Computed values

When CaCuZn4 [Pmma] is calculated with DFT-r2SCAN, the Fermi-level density of states is 0.39 per eV per atom.

We ran DFT-r2SCAN on ordered Sc3Ga0.5Al0.5 [P4/mmm] and found that its Fermi-level density of states is 0.71 per eV per atom.

When Sr6Au2S [Pnnm] is calculated with DFT-r2SCAN, the Fermi-level density of states is 0.50 per eV per atom.

When Y2AgZn3 [Fmmm] is calculated with DFT-r2SCAN, the Fermi-level density of states is 0.64 per eV per atom.

We ran DFT-r2SCAN on Sc4Pd3Ag [P4/mmm] and found that its Fermi-level density of states is 0.66 per eV per atom.

When YAgIn5 [P4/mmm] is calculated with DFT-r2SCAN, the Fermi-level density of states is 0.39 per eV per atom.

We ran DFT-r2SCAN on Sc3Ga3Al [C2/m] and found that its Fermi-level density of states is 0.52 per eV per atom.

We ran DFT-r2SCAN on ThHg3 [P6_3/mmc] and found that its Fermi-level density of states is 0.52 per eV per atom.

When Sc2SbTe [R3m] is calculated with r²SCAN+rVV10, the Fermi-level density of states is 0.76 per eV per atom.

When La3ScAl8 [R3m] is calculated with DFT-r2SCAN, the Fermi-level density of states is 0.70 per eV per atom.

We ran DFT-r2SCAN on Ba3Pd4Zn2In2 [P-3m1] and found that its Fermi-level density of states is 0.36 per eV per atom.

When Rb2NaZnBi2 [Ibam] is calculated with r²SCAN+rVV10, the Fermi-level density of states is 0.56 per eV per atom.

We ran DFT-r2SCAN on Ca2PtGe2 [C2/m] and found that its Fermi-level density of states is 0.32 per eV per atom.

When La2NSe [R-3m] is calculated with DFT-r2SCAN, the Fermi-level density of states is 0.45 per eV per atom.

When Nb6WSn [Pm-3] is calculated with DFT-r2SCAN, the Fermi-level density of states is 0.59 per eV per atom.

When VCoIr2 [P4/mmm] is calculated with DFT-r2SCAN, the Fermi-level density of states is 0.58 per eV per atom.

When Fe4BiSb12 [Im-3] is calculated with DFT-r2SCAN, the Fermi-level density of states is 0.29 per eV per atom.

We ran r²SCAN+rVV10 on La6RuBi2 [P-62m] and found that its Fermi-level density of states is 0.75 per eV per atom.

We ran DFT-r2SCAN on Sr2Pt4Zn3Ge [P-4m2] and found that its Fermi-level density of states is 0.42 per eV per atom.

When Sc3TiGa12 [P4/mmm] is calculated with DFT-r2SCAN, the Fermi-level density of states is 0.40 per eV per atom.

We ran DFT-r2SCAN on Pt2NiIn [P4/mmm] and found that its Fermi-level density of states is 0.52 per eV per atom.

When CaMg6Ag6 [Immm] is calculated with DFT-r2SCAN, the Fermi-level density of states is 0.40 per eV per atom.

We ran DFT-r2SCAN on Ti3Ni3Pt2 [Pmmm] and found that its Fermi-level density of states is 0.61 per eV per atom.

We ran r²SCAN+U+rVV10 on KCuPuCl6 [P-1] and found that its Fermi-level density of states is 0.55 per eV per atom.

We ran DFT-r2SCAN on HfZn11Al [C2/m] and found that its Fermi-level density of states is 0.22 per eV per atom.

We ran DFT-r2SCAN on ordered AuSn0.5Ge0.5 [R-3m] and found that its Fermi-level density of states is 0.45 per eV per atom.

When CrCo2Ir [Cmcm] is calculated with DFT-r2SCAN, the Fermi-level density of states is 0.58 per eV per atom.

When BaPd3Cu2 [P6/mmm] is calculated with DFT-r2SCAN, the Fermi-level density of states is 0.31 per eV per atom.

When LaNiAg [Cmcm] is calculated with DFT-r2SCAN, the Fermi-level density of states is 0.72 per eV per atom.

When Ti2CSe [P6_3/mmc] is calculated with DFT-r2SCAN, the Fermi-level density of states is 0.28 per eV per atom.

We ran DFT-r2SCAN on BaCa2Mg [I4/mmm] and found that its Fermi-level density of states is 1.11 per eV per atom.

When PdPtZn [Pm] is calculated with DFT-r2SCAN, the Fermi-level density of states is 0.39 per eV per atom.